Calculated properties

| formula | case | method | remark | mixing enthalpy ΔH<sub>mix</sub> with respect to TaS<sub>2</sub> and WS<sub>2</sub> in the same 2D structure [meV atom⁻¹] |
|---|---|---|---|---|
| W<sub>3</sub>TaS<sub>8</sub> | freestanding sheet | SevenNet-l3i5 (machine-learned potential) | doubtful: the cell and its end members may not have kept one structure | 7.949 |